| crystal | space group | system | theory | result |
|---|---|---|---|---|
| BaSrTi2O6 | I4mm | Sr 3d core level, reference: strontium, in space group 225 | r2SCAN | binding energy relative to the valence band maximum 131.70 eV; core-level shift -2.50 eV; initial-state component of the XPS chemical shift -4.04 eV; final-state contribution to the CLS 1.54 eV |
| wurtz-stannite HgCu₂SiS₄ | - | Cu 2p3/2 XPS peak | HSE06 | binding energy relative to the valence band maximum 929.41 eV |
| KMoO₆I | P2₁/c | Mo 3d5/2 XPS peak | HSE06 | binding energy relative to the valence band maximum 228.68 eV |
| alpha-Fe2O3 | R-3c | O 1s core level | r2SCAN+U | binding energy relative to the valence band maximum 528.17 eV |
| Ruddlesden–Popper Ti₂Sr₃O₇ | I4/mmm | O 1s XPS peak | HSE06 | binding energy relative to the valence band maximum 526.31 eV |
| alpha-Ga₄GeO₈ | - | O 1s XPS peak, reference: IrO2, in space group 136 | r2SCAN | binding energy relative to the valence band maximum 528.81 eV; core-level shift -1.19 eV; initial-state component of the XPS chemical shift -3.13 eV; final-state contribution to the CLS 1.94 eV |
| Al8SbAs7 | F-43m | As 3d5/2 core level | HSE06 | binding energy relative to the valence band maximum 39.75 eV |
| ZrS₂I₂ | C2/m | S 2p3/2 XPS peak | HSE06 | binding energy relative to the valence band maximum 161.27 eV |
| ordered Cd₀.₁₂₅Zn₀.₈₇₅Se | F4̄3m | Zn 2p XPS peak, reference: zinc, in space group 194 | r2SCAN | binding energy relative to the valence band maximum 1021.21 eV; core-level shift -0.59 eV; initial-state component of the XPS chemical shift -1.73 eV; final-state contribution to the CLS 1.14 eV |
| half-Heusler SnNiTh | - | Sn 3d5/2 XPS peak | HSE06 | binding energy relative to the valence band maximum 481.36 eV |
| K4OsO6 | R-3c | O 1s core level | HSE06 | binding energy relative to the valence band maximum 526.23 eV |
| La3YO6 | R-3 | Y 3d5/2 core level | HSE06 | binding energy relative to the valence band maximum 152.73 eV |
| Al₅C₃N | P6₃mc | C 1s XPS peak, reference: graphite, in space group 194 | r2SCAN | binding energy relative to the valence band maximum 281.58 eV; core-level shift -2.82 eV; initial-state component of the XPS chemical shift -2.47 eV; final-state contribution to the CLS -0.35 eV |
| Ru₂Ca₂O₇ | Fd3̄m | O 1s XPS peak, reference: IrO2, in space group 136 | r2SCAN | binding energy relative to the valence band maximum 528.28 eV; core-level shift -1.72 eV; initial-state component of the XPS chemical shift -2.00 eV; final-state contribution to the CLS 0.28 eV |
| CuAu-ordered Ga2AsP | P-4m2 | As 3d5/2 core level | HSE06 | binding energy relative to the valence band maximum 39.94 eV |
| ZnIn4P4S | R3m | Zn 2p3/2 core level | HSE06 | binding energy relative to the valence band maximum 1018.88 eV |
| BiCuOSe (bismuth copper oxyselenide) | P4/nmm | Se 3d5/2 XPS peak | HSE06 | binding energy relative to the valence band maximum 52.89 eV |
| TiCa₂SiO₆ | Fm3̄m | Ca 2p3/2 XPS peak | HSE06 | binding energy relative to the valence band maximum 343.90 eV |
| Bi2MgO6 | P42/mnm | Mg 2p3/2 core level | HSE06 | binding energy relative to the valence band maximum 46.39 eV |
| beta-zinc diphosphide | P2₁/c | P 2p3/2 XPS peak | HSE06 | binding energy relative to the valence band maximum 129.04 eV |
| YAG (YAG) | Ia3̄d | O 1s XPS peak, reference: IrO2, in space group 136 | r2SCAN | binding energy relative to the valence band maximum 528.08 eV; core-level shift -1.92 eV; initial-state component of the XPS chemical shift -4.27 eV; final-state contribution to the CLS 2.35 eV |
| ordered ZnSn₀.₅Si₀.₅As₂ | I4̄ | Si 2p XPS peak, reference: silicon, in space group 227 | r2SCAN | binding energy relative to the valence band maximum 99.97 eV; core-level shift 1.18 eV; initial-state component of the XPS chemical shift 1.24 eV; final-state contribution to the CLS -0.06 eV |
| orthorhombic perovskite lead zirconate | Pbam | Pb 4f XPS peak, reference: lead, in space group 225 | r2SCAN | binding energy relative to the valence band maximum 136.58 eV; core-level shift -0.32 eV; initial-state component of the XPS chemical shift -1.86 eV; final-state contribution to the CLS 1.54 eV |
| CdCu₂GeSe₂S₂ | C2 | Se 3d XPS peak, reference: 2H-NbSe2, in space group 194 | r2SCAN | binding energy relative to the valence band maximum 54.30 eV; core-level shift 1.20 eV; initial-state component of the XPS chemical shift 0.71 eV; final-state contribution to the CLS 0.49 eV |
| In₂Ba₄Te₂S₅ | P4/mbm | S 2p XPS peak, reference: 2H-TaS2, in space group 194 | r2SCAN | binding energy relative to the valence band maximum 160.08 eV; core-level shift -0.73 eV; initial-state component of the XPS chemical shift -1.38 eV; final-state contribution to the CLS 0.65 eV |
| MgB₂C₂ | Cmce | B 1s XPS peak | HSE06 | binding energy relative to the valence band maximum 186.65 eV |
| Sc3AlO6 | R-3 | Sc 2p3/2 core level | HSE06 | binding energy relative to the valence band maximum 397.59 eV |
| Zn₂VO₉P₂ | I4cm | V 2p3/2 XPS peak | HSE06 | binding energy relative to the valence band maximum 513.97 eV |